CrFe2 (P-3m1) by r²SCAN → reflectance dip wavelength 610 nm, dip reflectance 56 %
CaMg2Au3 (P4/mmm) by r²SCAN → bulk elastic modulus 77 GPa
cubic GaN(110)/SrZrN2(10-14) heterostructure by r2SCAN+rVV10 with HSE06 band edges → VBO (GaN relative to SrZrN2) -1.09 eV, CBO (GaN relative to SrZrN2) 0.768 eV
AgPdP (F-43m) by rMS-RPBEl → DOS within ~0.2 eV of EF 0.527 states/eV per atom, average Fermi velocity 7.498 10⁵ m/s